Simulation summary

When Ti8O15 in C2/m is calculated with r2SCAN, the unit-cell volume is 1053 Å³ and the number of atoms in the cell is 92. When CuBC4N4 (copper(I) tetracyanoborate) in P-43m is calculated with r2SCAN, the unit cell volume (Z = 1) is 156.2 Å³. When Zn2SnSe3S in Cm is calculated with M06-SX, the cell volume (14 atoms) is 345.1 Å³. We ran r2SCAN+SOC on In2La3Si in P-3m1 and found that its conventional cell volume (6 atoms) is 173.3 Å³ and its volume per atom is 28.89 Å³. We ran rev-vdW-DF2 on InBN2 in P-6m2 and found that its cell volume V (Z = 1) is 60.95 Å³ and its volume per atom is 15.24 Å³. When PtPdMg2Sr2Si4 in C222 is calculated with TM, the unit cell volume is 382.1 Å³, the number of atoms in the cell is 20 and the volume per atom is 19.11 Å³. We ran OFR2 on Bi3Hf4Sb5 in Fmm2 and found that its unit cell volume (48 atoms) is 1181 Å³. We ran r2SCAN+rVV10 on chenite Pb4CuS2O14H6 and found that its cell volume V (27 atoms) is 321.3 Å³ and its volume per atom is 11.90 Å³. We ran PBEsol on YGaN2 in P3m1 and found that its unit cell volume is 58.48 Å³, its number of formula units Z is 1 and its volume per atom is 14.62 Å³. When HfTe2 (hafnium ditelluride) in P63mc is calculated with LDA, the conventional cell volume is 169.4 Å³, the number of atoms in the cell is 6 and the volume per atom is 28.24 Å³. We ran r2SCAN on B4N3As in Cm and found that its unit cell volume is 123.3 Å³ and its number of atoms in the cell is 16. When kusachiite (copper bismuthate) is calculated with r2SCAN+rVV10, the volume of the unit cell (28 atoms) is 412.4 Å³ and the volume per atom is 14.73 Å³. When Cu4WO5 in I-4 is calculated with r2SCAN+U+rVV10, the unit cell volume is 268.4 Å³ and the number of formula units Z is 2. We ran r2SCAN+rVV10 on CoNaP2S6 in P312 and found that its cell volume (10 atoms) is 201.9 Å³. We ran r2SCAN+U+rVV10 on CoB2O3F2 in Cmc21 and found that its cell volume (32 atoms) is 308.5 Å³ and its volume per atom is 9.640 Å³. When Al3IrRu4Ti2 in P4mm is calculated with PBEsol, the unit-cell volume is 136.6 Å³ and the number of atoms in the cell is 10.